formula & space group & system & theory & result \\
\hline
tetragonal MgFeAs & P4/nmm & double counting: fixed, bands: pbesol, kelvin: 600 & PBEsol+DMFT at 600 K with a fixed double counting & magnetic-ion PDOS normalized to the total DOS at the poorer DMFT gap edge (0 when the gap is absent or determined by a wide band) 0.00 % \\
tetragonal SrZrPd$_{2}$ & P4/mmm & (001) in-plane biaxial strain of -1% & r²SCAN & lattice parameter a 3.417 angstrom; mean NN distance 2.943 angstrom; distance from zirconium to the closest atom in its first coordination shell 2.812 angstrom; maximum distance from Zr to its first-shell neighbors 2.812 angstrom \\
orthorhombic Sr$_{2}$Au & Pnnm & (010) in-plane biaxial strain of +1.2% & r²SCAN & theoretical band gap E$_{g}$ 0.0 eV \\
rhombohedral Tl$_{2}$Nb$_{6}$VCl$_{18}$ & R$\bar{3}$ & - & r²SCAN+U & C15 -3.5 GPa \\
Cu2Ge4Sb5As & Cm & - & PET-OMat-S (machine-learned potential) & bulk modulus B$_{0}$ 48 GPa \\
orthorhombic Sr$_{5}$Ca$_{2}$Zn$_{2}$ & Cmce & - & r²SCAN & average volume per atom 42 Å³/atom \\
orthorhombic CaSeO$_{4}$ & Cmce & - & r²SCAN & average second-order on-site IFC of Ca atoms 114 N/m; average second-order on-site IFC of Se atoms 974 N/m; average second-order on-site IFC of O atoms 269 N/m \\
tetragonal SrRhPdGa$_{2}$ & I$\bar{4}$m2 & - & r²SCAN & interband part of Im ε(ω) at a photon energy of 3 eV 7.6; interband part of Im ε(ω) at a photon energy of 5 eV 4.5 \\